Simulation summary

r²SCAN+rVV10 predicts that SnBa$_{2}$Se$_{3}$F$_{2}$ (space group No. 62) has a max. phonon frequency of 319 cm^-1, a mean vibrational frequency of 145 cm^-1, a Θ$_{D}$ from the first moment of the phonon DOS of 279 K, a width of the largest phonon bandgap of 43 cm^-1, a vibrational energy at 0 K of 27.0 meV per atom and a constant-volume specific heat capacity at 298 K of 0.284 J/(g K). r2SCAN meta-GGA predicts that X2-Y2SiO5 (space group C2/c) has a max. phonon frequency of 1049 cm^-1, a frequency of the highest longitudinal optical (LO) mode at the Γ point of 1049 cm^-1, a mean vibrational frequency of 410 cm^-1, a Θ$_{D}$ from the first moment of the phonon DOS of 787 K, a width of the largest phonon bandgap of 241 cm^-1 and a vibrational energy at 0 K of 76.3 meV per atom.